According to r2SCAN meta-GGA, Fe5CoGa2 (Pbam, No. 55) has a volume of the unit cell (16 atoms) of 193.1 Å³ and a volume per atom of 12.07 Å³.

At the r²SCAN+U level, Ca4MnO5 (I4/mmm, No. 139) shows a volume of the conventional unit cell (Z = 2) of 264.8 Å³ and a volume per atom of 13.24 Å³.

According to GGA-PBEsol, RhIn6 (Pmn21, No. 31) has a volume of the unit cell of 331.4 Å³, a number of atoms in the cell of 14 and a volume per atom of 23.67 Å³.

According to GGA-PBEsol, AgSn (I4/m) has a volume of the conventional unit cell of 349.6 Å³ and a number of formula units Z of 8.

At the GGA-PBEsol level, SrZrSe3 (Pnma) shows a unit cell volume of 498.6 Å³ and a number of atoms in the cell of 20.

According to PET-MAD-S 1.6 (machine-learned potential), Al3Ga5N4P4 (P1, No. 1) has a volume of the conventional unit cell of 242.1 Å³ and a number of atoms in the cell of 16.

At the HSE06 hybrid DFT level, CaMn2As2 (P-3m1, No. 164) (remark: not the ground state) shows a unit cell volume (Z = 1) of 115.1 Å³.

According to GGA-PBEsol, Sc2TiCo5B2 (P4/mbm, No. 127) has a conventional cell volume (Z = 2) of 222.0 Å³.

At the GGA-PBE level, In2GaAs3 (P3m1, No. 156) shows a unit cell volume of 166.2 Å³ and a number of formula units Z of 1.

At the GGA-PBE level, FeNiO3 (R-3) shows a unit-cell volume (hexagonal axes, 30 atoms) of 274.5 Å³ and a volume per atom of 9.149 Å³.

At the HSE06 hybrid DFT level, K2NiF4-type potassium tetrafluorozincate shows a unit cell volume (14 atoms) of 219.5 Å³.

According to r2SCAN meta-GGA, Cu3SCl (Pm-3m, No. 221) has a unit-cell volume (5 atoms) of 85.15 Å³.